DFT results

braunite Mn<sub>7</sub>SiO<sub>12</sub> was studied in r2SCAN+U, where its unit cell volume equals 1682 Å³ and its number of atoms in the cell equals 160.
Within r2SCAN+rVV10, the indium tin telluride In<sub>9</sub>SnTe<sub>6</sub> (I4/m) is found to have a unit cell volume (Z = 2) of 959.0 Å³ and a volume per atom of 29.97 Å³.
Within r2SCAN+rVV10, K6Br2Cl3F (C2/m) is found to have a unit cell volume (Z = 2) of 719.5 Å³.
ZrNbAl (Pmm2) was studied in DFT-r2SCAN, where its unit cell volume (Z = 22) equals 1239 Å³ and its volume per atom equals 18.78 Å³.